DFT results

compound; space group; case; theory; remark; result
W₂Ti₂C₃; C2/m, no. 12; -; PBEsol; -; lowest zone-centre optic mode frequency (negative when imaginary) 140.8 cm-1
Mo₃B₂; P4/mbm, no. 127; -; r2SCAN; -; "avg. on-site spring constant k of Mo 247 N/m; avg. on-site spring constant k of B 178 N/m"
AlFe₄Ti; F-43m, no. 216; -; r²SCAN + spin-orbit coupling; -; spin-only magnetisation 1.08 T
CuC₄N₂H₄Cl₂; C2/m, no. 12; 2D sheet, 3-layer; r²SCAN+D3(BJ); -; "harmonic mean of the directional hole effective masses 1.542 m_0; max. atomic spin moment ms 0.610 μB"
La6PdGe2; P-62m; -; r2SCAN; -; "lanthanum 5d occupation number per atom 2.2; mean energy of the filled lanthanum 5d states measured from the Fermi level -1.48 eV; lanthanum 4f occupation number per atom 0.1; mean energy of the filled lanthanum 4f states measured from the Fermi level -1.24 eV; palladium 4d occupation number per atom 9.1; mean energy of the filled palladium 4d states measured from the Fermi level -3.49 eV"
amorphous C84H11Si5 at 2.723 g/cm³; -; -; r²SCAN+rVV10; "a learned potential made the glass; this method failed its lab check; its conductivities tend to be low"; "Allen-Feldman thermal conductivity at 100 K 0.415 W/(m·K); Allen-Feldman thermal conductivity at 150 K 0.766 W/(m·K); Allen-Feldman thermal conductivity at 200 K 1.11 W/(m·K); Allen-Feldman thermal conductivity at 250 K 1.43 W/(m·K); Allen-Feldman thermal conductivity at 400 K 2.09 W/(m·K); Allen-Feldman thermal conductivity at 500 K 2.35 W/(m·K)"
AlTa₄Si; I422, no. 97; -; r2SCAN; -; enthalpy of formation -0.42 eV atom⁻¹
RbK2AlF6; P21/c; -; r2SCAN; -; "rubidium 4p occupation number per atom 6.0; centroid of the occupied Rb 4p PDOS (E_VBM = 0) -7.08 eV; potassium 3p occupation number per atom 6.0; centroid of the occupied K 3p PDOS (E_VBM = 0) -9.74 eV; aluminum 3p occupation number per atom 0.5; centroid of the occupied Al 3p PDOS (E_VBM = 0) -2.50 eV"